With MACE-MPA-0 (machine-learned potential), we obtain for a BaLaPd$_2$Sb$_2$(11$\bar{2}$0) slab [P$\bar{3}$m1, #164] (6.8 Å thick film) a surface formation energy of 0.84 J m⁻². Calculations on the N-Sr pair ($\mathrm{N_{O}}$–$\mathrm{Sr_{Hf}}$) in m-hafnium oxide with PBE0 yield a complex binding energy ($\mathrm{N_{O}}^{••••}$ + $\mathrm{Sr_{Hf}}$′′ → ($\mathrm{N_{O}}$-$\mathrm{Sr_{Hf}}$)$^{••}$, > 0 is attractive) of 2.91 eV, a complex binding energy ($\mathrm{N_{O}}^{•}$ + $\mathrm{Sr_{Hf}}$′′ → ($\mathrm{N_{O}}$-$\mathrm{Sr_{Hf}}$)′, > 0 is attractive) of 1.18 eV and a complex binding energy ($\mathrm{N_{O}}$′ + $\mathrm{Sr_{Hf}}$′′ → ($\mathrm{N_{O}}$-$\mathrm{Sr_{Hf}}$)′′′, > 0 is attractive) of -0.82 eV. With rVV10, we obtain for a neutral Te-on-S antisite (next to 3 Bi and 3 Sb) in Bi3SbS3Te3 [Cm] (30-atom cell, from the pure elements) a ΔE$_f$ of 0.81 eV. Calculations on Cs$_2$Co$_3$RhF$_{12}$ [C2/m, #12] with HSE06 yield a maximum absolute site-projected moment within Co spheres of 3.19 μB. Calculations on LaPtGa$_4$ [Cmcm, #63] with r2SCAN yield a mean La Bader volume of 21.6 Å³, a mean Pt Bader volume of 23.2 Å³ and a mean Ga Bader volume of 17.9 Å³. Calculations on Ti$_3$Fe$_2$Ru [P4/mmm, #123] with r2SCAN yield a Ti 3d partial density of states at the Fermi level per eV per Ti atom of 0.25, a Fe 3d partial density of states at the Fermi level per eV per Fe atom of 0.44 and a Ru 4d partial density of states at the Fermi level per eV per Ru atom of 0.11. With GAM, we obtain for ordered PbGe$_{0.75}$Sn$_{0.25}$ [Amm2, #38] (at 1 GPa) a density of states within about 0.2 eV of the Fermi energy of 0.304 states/eV per atom. With r2SCAN+U, we obtain for In3UI2Br6 [C2/m] an electron density-of-states effective mass of 1.8 m0, a conduction band effective density of states N$_c$ at room temperature of 6e+19 cm^-3, a CB1–CB2 separation within the CBM spin channel of 0.21 eV, an effective mass of holes of 33 m0, a valence band DOS mass of 13 m0 and an effective valence band density of states (300 K) of 1.1e+21 cm^-3. With r2SCAN, we obtain for InGa$_5$Bi$_6$ [P3m1, #156] (at 4 GPa) an a of 4.430 Å, a lattice parameter c of 21.59 Å, a ρ of 7.771 g cm⁻³, a mean NN distance of 2.691 Å, a minimum first-shell distance around Bi of 2.672 Å and a longest Bi–X distance (X = first-shell neighbor) of 2.833 Å. With HSE06, we obtain for SnPb$_2$O$_6$ [C2/m, #12] a formation energy per atom of -1.01 eV per atom. With r2SCAN+SOC, we obtain for C₅H₆AgN₃O₂ [No. 43] a VB spin splitting of 1 meV and a CB spin splitting of 0.00 meV. Calculations on the (101) surface of ClO2F [P212121] with r2SCAN yield a surface ionization potential (IP) of 8.94 eV. Calculations on cubic Mg$_2$Ge(111) covered by hexagonal ZnS(0001)A [4H polytype] with r2SCAN+rVV10 with HSE06 band edges yield a barrier height for holes going from ZnS to Mg$_2$Ge of -1.87 eV and a barrier height for electrons going from Mg$_2$Ge to ZnS of 1.15 eV. With r2SCAN+U+rVV10, we obtain for CoGa$_2$I$_8$ [C2/m, #12] a net magnetic moment μ of 0.00 μB/atom. Calculations on a Cd-on-Hg antisite defect in ordered Hg$_{0.5}$Cd$_{0.5}$Te [P3m1, #156] (in the growth regime where the defect forms most readily) with r2SCAN+rVV10 with HSE06 band edges yield a formation energy (charge +2, Fermi level at VBM) of 0.99 eV and a formation energy (charge 0, Fermi level at VBM) of 0.00 eV. With r2SCAN+rVV10, we obtain for LaCrO₃(110) deposited on WSe₂(0001) a shortest nearest-neighbor distance across the interface of 3.17 Å and an interface dipole (ID) of -0.215 eV. With HSE06, we obtain for CaAg$_2$CrF$_8$ [P2/m, #10] a calculated minimum direct energy gap of 0.80 eV. With r2SCAN+rVV10, we obtain for AgHgSI [Pmma, #51] a main component V$_{zz}$ of the EFG tensor at Ag of 9.65 ×10²¹ V/m², an EFG asymmetry parameter η at the Ag site of 0.83, a main component V$_{zz}$ of the EFG tensor at S of -8.71 ×10²¹ V/m², an EFG asymmetry parameter η at the S site of 0.52, a modulus of the sulfur nuclear quadrupole coupling e²Qq/h of 14.6 MHz and a highest S NQR frequency of 7.64 MHz. Calculations on the (001) surface of CsB5O8 [P21/c] (ending in half a plane of O over 2 O, half a plane of B, B, half a plane of B, half a plane of O and O, from the bulk band edges) with HSE06 yield a surface electron affinity (EA) of 1.86 eV. With HSE06, we obtain for the Na-S pair ($\mathrm{Na_{Zn}}$–$\mathrm{S_{O}}$) in zincite (zinc oxide) (remark: a level of Na_Zn may be missing) a complex binding energy (E$_F$ at midgap, > 0 is attractive) of -0.17 eV, a complex binding energy (E$_F$ at the CBM, > 0 is attractive) of -0.17 eV and a complex binding energy (neutral defects, > 0 is attractive) of 0.51 eV. Calculations on ScIr4Ge2 [P42/mnm] with r2SCAN yield a minimum Ir–Ge interatomic distance of 2.44 Å and a minimum Sc–Ge interatomic distance of 2.90 Å. Calculations on Sr$_2$Co$_2$GaGe [P4mm, #99] with r2SCAN (remark: doubtful: it relaxed to a cell whose proportions differ from the given one's by over 8%) yield a minimum optical phonon frequency ω$_{min}$ at the Γ point (imaginary modes negative) of 81.20 cm^-1. With r2SCAN, we obtain for Mn$_2$Cu$_3$Au$_4$ [C2/m, #12] a minimum Cu–Au interatomic distance of 2.64 Å, a Cu–Cu nearest-neighbor distance of 2.64 Å and a minimum Mn–Au interatomic distance of 2.71 Å. Calculations on Be$_2$Ge$_3$O$_8$ [P2/m, #10] with r2SCAN yield a formation energy per atom of -2.15 eV per atom. Calculations on bismuth iron molybdenum oxide (Bi₂FeMoO₇) [P4₁] with r2SCAN+rVV10 (remark: the magnetic order is undecided) yield a maximum local magnetic moment of 3.85 μB and a magnetisation μ$_{0M}$ of 0.32 T. With HSE06, we obtain for InHF$_2$ [P6$_3$/mmc, #194] a calculated minimum direct energy gap of 4.370 eV, a hole effective mass (harmonic mean over directions) of 2.165 m0, a G$_H$ of 3.22 GPa, a Young's modulus (Voigt–Reuss–Hill average) of 9.17 GPa, a c$_{11}$ of 24.78 GPa and a c$_{12}$ of 17.17 GPa. Calculations on strontium peroxide [Cmcm, #63] (under uniaxial strain of +2.25% in the [001] direction, other dimensions fixed) with r2SCAN+D3(BJ) yield a minimum optical phonon frequency ω$_{min}$ at the Γ point (imaginary modes negative) of 84.23 cm^-1, an average high-frequency dielectric constant of 2.672 and a directionally averaged long-wavelength refractive index of 1.635. With r2SCAN, we obtain for VW$_2$ [Fmmm, #69] a single-crystal elastic constant C44 of 134 GPa, a single-crystal elastic constant C55 of 113 GPa and a single-crystal elastic constant C66 of 78.3 GPa. Calculations on RbLaSnS$_4$ [P2$_1$/m, #11] with r2SCAN+rVV10 yield a centre of gravity of the occupied Sn 5s states with respect to the top of the valence band of -8.28 eV, a n(Sn 5p) per atom summed over filled states of 2.1, a n(S 3p) per atom summed over filled states of 4.8 and a centre of gravity of the occupied S 3p states with respect to the top of the valence band of -1.74 eV. Calculations on a neutral Sc-on-In antisite in Sc4In2AlN7 [C2/m] (42-atom cell, from the pure elements) with SG4 yield a ΔE$_f$ of -4.48 eV. Calculations on a europium hydride bromide(100) slab [P4/nmm, #129] (6.1 Å thick film) with HISS yield a maximum site-projected spin moment of 6.854 μB. With r2SCAN, we obtain for Pd14PtZn [P4/mmm] a magnetisation μ$_{0M}$ of 0.25 T and a spin polarization P at the Fermi energy of -53 %.